Calculated properties

GGA-PBE run on beta-tungsten monoboride in Cmcm, No. 63 finished: unit cell volume = 83.86 Å³, number of formula units Z = 4, volume per atom = 10.48 Å³
LDA run on Ba2Cu in Amm2, No. 38 (remark: doubtful: it relaxed to a cell whose proportions differ from the given one's by over 8%) finished: cell volume V (6 atoms) = 220.6 Å³, volume per atom = 36.77 Å³
r²SCAN run on MnHfF6 in Fm-3m finished: unit cell volume (32 atoms) = 551.7 Å³
HSE06 run on MnFe8Pt3Pd4 in P4mm, No. 99 finished: unit cell volume = 227.7 Å³, number of atoms in the cell = 16
GGA-PBE run on Pb2SnTiO6 in Pmm2 finished: unit cell volume (10 atoms) = 138.3 Å³
r²SCAN run on Ba2CaZn in Cmm2, No. 35 finished: volume of the unit cell = 345.2 Å³, number of formula units Z = 2
GGA-PBE run on In4GaP3As2 in R3m finished: cell volume (hexagonal axes) = 803.9 Å³, number of atoms in the cell = 30
r²SCAN run on TiMnH4 in P4/mmm, No. 123 finished: unit-cell volume (6 atoms) = 41.22 Å³
GGA-PBEsol run on LiAgAsCl in Pmmn, No. 59 finished: volume of the conventional unit cell = 157.4 Å³, number of atoms in the cell = 8
SevenNet-l3i5 (machine-learned potential) run on Nb2WVO8 in P2/m, No. 10 (remark: doubtful: it relaxed to a cell whose proportions differ from the given one's by over 8%) finished: conventional cell volume = 145.7 Å³, number of formula units Z = 1, volume per atom = 12.14 Å³
r²SCAN run on TiMo in Cmmm, No. 65 finished: cell volume V (4 atoms) = 63.24 Å³
HSE12 run on RuCuP in F-43m finished: volume of the conventional unit cell = 158.8 Å³, number of formula units Z = 4
r²SCAN+D4 run on HfGeTe in P4/nmm, No. 129 finished: unit cell volume = 127.3 Å³, number of formula units Z = 2
PET-OMAD-S (machine-learned potential) run on barium rhodate in P63/mmc, No. 194 finished: cell volume = 139.6 Å³, number of formula units Z = 2
LDA run on InS in R3m finished: volume of the unit cell (hexagonal axes, 12 atoms) = 300.0 Å³, volume per atom = 25.00 Å³
GGA-PBEsol run on calcium titanate in Amm2, No. 38 finished: conventional cell volume = 115.1 Å³, number of formula units Z = 2
r²SCAN run on β-molybdenum diboride in R-3m, No. 166 finished: unit-cell volume (hexagonal axes, Z = 6) = 164.1 Å³
PET-OMat-S (machine-learned potential) run on Re3Co3Pt2 in Amm2, No. 38 finished: cell volume V (Z = 2) = 218.5 Å³
r²SCAN run on NbWAl6 in P4/mmm, No. 123 finished: unit-cell volume = 122.5 Å³, number of atoms in the cell = 8
HSE06 run on SrLaNb2O3N3 in Pm, No. 6 finished: volume of the conventional unit cell = 265.4 Å³, number of formula units Z = 2
Tersoff (force field) run on Ge5Si9 in Cm, No. 8 finished: cell volume V = 585.5 Å³, number of atoms in the cell = 28, volume per atom = 20.91 Å³
r²SCAN run on CaY2HfCON2 in P4/nmm, No. 129 finished: cell volume V = 222.4 Å³, number of formula units Z = 2, volume per atom = 13.90 Å³
r²SCAN run on Pb2GaAlS5 in Cmc21 finished: cell volume = 808.9 Å³, number of atoms in the cell = 36, volume per atom = 22.47 Å³
r²SCAN run on La3Zn8Al3 in Immm, No. 71 finished: unit cell volume = 552.7 Å³, number of formula units Z = 2
GGA-PBEsol run on Ca3AsCl3 in Pm-3m, No. 221 finished: volume of the unit cell = 184.4 Å³, number of atoms in the cell = 7
PET-MAD-S 1.6 (machine-learned potential) run on Zr6ZnBi2 in P-62m, No. 189 finished: unit cell volume = 205.9 Å³, number of atoms in the cell = 9
GGA-PBEsol run on FePd9Zn2 in P4/mmm, No. 123 finished: unit cell volume = 169.9 Å³, number of formula units Z = 1
r²SCAN+D3(BJ) run on WMoSe4 in Cm finished: unit cell volume = 246.2 Å³, number of formula units Z = 2, volume per atom = 20.52 Å³
MACE-MPA-0 (machine-learned potential) run on SnAu in P63/mmc, No. 194 finished: unit cell volume = 114.2 Å³, number of formula units Z = 2, volume per atom = 28.54 Å³
PET-OMat-S (machine-learned potential) run on Mg2MnRhNi4C2 in I4/mmm (remark: not the ground state) finished: volume of the unit cell (Z = 2) = 230.0 Å³
PET-OMat-S (machine-learned potential) run on TiCo3Al2 in Cmmm finished: unit cell volume = 290.8 Å³, number of atoms in the cell = 24
r²SCAN+U run on Na2RuVO6 in P1, No. 1 finished: cell volume V (Z = 1) = 107.3 Å³